| formula | space group | functional | gap slope with pressure [meV/GPa] | calculated gap slope with log volume [eV] | calculated least direct gap slope with log volume [eV] | hydrostatic bulk modulus [GPa] |
|---|---|---|---|---|---|---|
| C<sub>15</sub>H<sub>12</sub>CdN<sub>4</sub>O<sub>4</sub> | P-1 | r²SCAN+rVV10 | -140 | 2.51 | 2.58 | 17.9 |